the bismuth cobalt oxide BiCoO3 (Pnma) was studied in r2SCAN+U, where its formation energy equals -1.21 eV/atom.